Simulation summary

orthorhombic Ge4IrLa2Ru (Amm2) was studied in r²SCAN, where its elastic constant (C11) equals 160 GPa, its elastic constant (C12) equals 72.7 GPa, its elastic constant (C13) equals 94.3 GPa, its elastic constant (C22) equals 153 GPa, its elastic constant (C23) equals 77.7 GPa and its elastic constant (C33) equals 196 GPa.
Y2HfNi9 (R-3m) was studied in r²SCAN, where its volume equals 13.7 Å³ per atom.
Within HSE06 with spin–orbit coupling, free carriers (electrons) in chopinite Mg3O8P2 is found to have a highest power factor over relaxation time (300 K) of 2.8 ×10¹⁰ W/(m K² s), a highest power factor over relaxation time (600 K) of 8.0 ×10¹⁰ W/(m K² s) and a highest power factor over relaxation time (900 K) of 15 ×10¹⁰ W/(m K² s).
Within r2SCAN+rVV10, triclinic H10N4NiO8S2 (P-1) is found to have a calculated band gap of 3.10 eV.
tetragonal Cu4EuP3 (P4/mmm) was studied in r²SCAN, where its elastic constant (C11) equals 199 GPa, its elastic constant (C12) equals 49.9 GPa, its elastic constant (C13) equals 82.3 GPa, its elastic constant (C33) equals 173 GPa, its elastic constant (C44) equals 68.9 GPa and its elastic constant (C66) equals 38.7 GPa.
Within HSE06, the Sr-H pair (Sr_{Hf}–H_{i}) in polar orthorhombic HfO2 (Pca21) is found to have a transition level above valence band (-1/-3) of 4.14 eV and a transition level below conduction band (-1/-3) of 1.95 eV.
Within r2SCAN+rVV10, cubic TiPtSn (100) with a cubic lanthanum monoselenide (100) overlayer is found to have a shortest distance across of 2.84 Å and an interface dipole of -2.10 eV.
orthorhombic B4InN5 (Imm2) was studied in r²SCAN, where its mean electron mass equals 0.51 electron masses.
A Rb vacancy (VRb) in NASICON-type O12P3RbSn2 (Wyck. 3a, frac. coords. 0 0 0) was studied in r2SCAN with HSE06 band edges (remark: further charges may be stable), where its unpaired electrons (charge 0) equals 1 and its unpaired electrons (charge -1) equals 0.00.
Within HSE06, a random substitutional alloy of (FexGa1−x)2O3 (x = 0.625) (R-3c) is found to have a calculated band gap of 3.46 eV.
tetragonal As2LaNi2 (I4/mmm) (+0.75% biaxial strain parallel to (001)) was studied in PBEsol, where its lowest optical phonon at the zone centre (negative if imaginary) equals -33.34 cm⁻¹.
Within r²SCAN, DyCo6Ge6 (P6/mmm) is found to have an interband ε2 (3 eV) of 14 and an interband ε2 (5 eV) of 14.